First-principles data

We ran DFT (r2SCAN) on Rb3Ru2O6 [R3] and found that its distance to the next valence band of its spin is 0.00 eV.